Simulation summary

Compound; Symmetry; Theory; Net spin moment (with spin-orbit coupling) [μB per formula unit]
Y2Bi; #139; r2SCAN+rVV10; 1.29
BiFe2Si2O9; #1; r2SCAN+U+rVV10; 1.00